Calculated properties

BeCN2 in I-4m2, at 600 K; DFT-r2SCAN; cubic forces at classical thermal displacements percent of harmonic 19; four phonon percent of heat carrying phonons scattering 24; tunnelling percent of conductivity 2
Al2Se6Zn3 in R3, at 600 K; DFT-r2SCAN; cubic forces at classical thermal displacements percent of harmonic 27; four phonon percent of heat carrying phonons scattering 16; tunnelling percent of conductivity 5
GaS6Y3 in Cmc21, at 600 K; DFT-r2SCAN; cubic forces at classical thermal displacements percent of harmonic 26; four phonon percent of heat carrying phonons scattering 8; tunnelling percent of conductivity 18
monoclinic CoGe in C2/m, at 600 K; DFT-r2SCAN; cubic forces at classical thermal displacements percent of harmonic 25; four phonon percent of heat carrying phonons scattering 9; tunnelling percent of conductivity 18
CuInSSe in I212121, at 300 K; DFT-r2SCAN; cubic forces at classical thermal displacements percent of harmonic 22; four phonon percent of heat carrying phonons scattering 17; tunnelling percent of conductivity 2
La3AlVS7 in P63, at 300 K; DFT-r2SCAN; cubic forces at classical thermal displacements percent of harmonic 17; four phonon percent of heat carrying phonons scattering 3; tunnelling percent of conductivity 8
Ca3InP3 in Pnma, at 600 K; DFT-r2SCAN; cubic forces at classical thermal displacements percent of harmonic 27; four phonon percent of heat carrying phonons scattering 12; tunnelling percent of conductivity 26
EuRbS4Si in P212121, at 600 K; r²SCAN+rVV10; cubic forces at classical thermal displacements percent of harmonic 28; four phonon percent of heat carrying phonons scattering 20; tunnelling percent of conductivity 30
Al3Ni5 in Cmmm, at 600 K; DFT-r2SCAN; cubic forces at classical thermal displacements percent of harmonic 21; four phonon percent of heat carrying phonons scattering 10; tunnelling percent of conductivity 7
Ca2InO6Ru in P21/c, at 300 K; DFT-r2SCAN; cubic forces at classical thermal displacements percent of harmonic 16; four phonon percent of heat carrying phonons scattering 10; tunnelling percent of conductivity 11
AlSiS3 in P-31m, at 600 K; r²SCAN+rVV10; cubic forces at classical thermal displacements percent of harmonic 20; four phonon percent of heat carrying phonons scattering 8; tunnelling percent of conductivity 7
SrGaGeH in P3m1, at 300 K; DFT-r2SCAN; cubic forces at classical thermal displacements percent of harmonic 20; four phonon percent of heat carrying phonons scattering 9; tunnelling percent of conductivity 1
scheelite-type GeO4Zr, at 600 K; DFT-r2SCAN; cubic forces at classical thermal displacements percent of harmonic 18; four phonon percent of heat carrying phonons scattering 4; tunnelling percent of conductivity 10
Al2Br8Ti in Pnnm, at 300 K; r²SCAN+U+rVV10; cubic forces at classical thermal displacements percent of harmonic 21; four phonon percent of heat carrying phonons scattering 17; tunnelling percent of conductivity 15
BaO5Ti2 in C2, at 300 K; DFT-r2SCAN; cubic forces at classical thermal displacements percent of harmonic 15; four phonon percent of heat carrying phonons scattering 10; tunnelling percent of conductivity 25
inverse spinel CuGa2O4 in Imma, at 300 K; DFT-r2SCAN; cubic forces at classical thermal displacements percent of harmonic 17; four phonon percent of heat carrying phonons scattering 4; tunnelling percent of conductivity 2